PBEsol+DMFT gives TiCoP (#62) an electronic specific heat coefficient of 1.416 mJ/(mol K²).